Computed values

PBEsol run on ZrHfSi2 (Pmn21, orthorhombic) finished: volume of the unit cell (8 atoms) = 135.8 Å³
r2SCAN+rVV10 run on C11H22N2S4 (P21, monoclinic) finished: unit-cell volume = 747.2 Å³, number of atoms in the cell = 78
MACE-MPA-0 (machine-learned potential) run on HfZrC2 (P4/mmm) finished: unit-cell volume (4 atoms) = 51.58 Å³, volume per atom = 12.89 Å³
r²SCAN run on Al2MgS2Se2 (P1, triclinic) finished: unit cell volume (7 atoms) = 167.0 Å³
MACE-MPA-0+D3(BJ) (machine-learned potential) run on SbNbO4 (Pmn21) finished: unit cell volume = 189.4 Å³, number of formula units Z = 2, volume per atom = 15.79 Å³
LDA run on indium (In) (Im-3m, cubic) finished: volume of the unit cell (2 atoms) = 50.13 Å³
PBEsol run on ScRuGa (Cmcm) finished: unit cell volume (12 atoms) = 195.9 Å³, volume per atom = 16.32 Å³
vdW-DF-C09 run on Al8NiTiPt2Co4 (Imm2, orthorhombic) finished: cell volume V = 414.7 Å³, number of formula units Z = 2
r²SCAN run on TiLaAs2 (R-3m, rhombohedral) finished: volume of the unit cell (hexagonal axes) = 272.4 Å³, number of formula units Z = 3
PBE run on Cu5LaS4 (P2/c, monoclinic) finished: unit-cell volume (20 atoms) = 360.6 Å³
MS-PBEl run on Al4AsSb3 (Amm2, orthorhombic) finished: volume of the conventional unit cell = 452.9 Å³, number of atoms in the cell = 16, volume per atom = 28.31 Å³
mBEEF run on In2TlRbI3Cl (Pm, monoclinic) finished: unit cell volume (Z = 1) = 361.6 Å³, volume per atom = 45.20 Å³